orthorhombic AlIn3Sb2Bi2 [Fmm2, orthorhombic] by PET-OMat-S (machine-learned potential) -> unit cell volume 1171 Å³, number of atoms in the cell 32
KFe4HC13O13 [Cc] by r²SCAN+rVV10 -> unit-cell volume (128 atoms) 1766 Å³
Ba2GeSe2TeS [Pm] by MACE-MPA-0 (machine-learned potential) -> unit cell volume (Z = 2) 468.9 Å³, volume per atom 33.49 Å³
GaAl3P2As2 [Pm] by GFN1-xTB (tight binding) -> unit-cell volume (8 atoms) 174.2 Å³, volume per atom 21.78 Å³
PdTeSe [P3m1] by PET-OMat-S (machine-learned potential) -> volume of the conventional unit cell 68.37 Å³, number of formula units Z 1, volume per atom 22.79 Å³
La2Pd5Zn4 [Fmmm] by r2SCAN -> unit-cell volume (Z = 4) 835.6 Å³, volume per atom 18.99 Å³
trigonal AgCuCl6 [P312, trigonal] by PET-MAD-S 1.6 (machine-learned potential) -> cell volume V 171.8 Å³, number of atoms in the cell 8
monoclinic In4B2P3Sb2As [Cm, monoclinic] by PBEsol -> unit cell volume (Z = 2) 503.3 Å³, volume per atom 20.97 Å³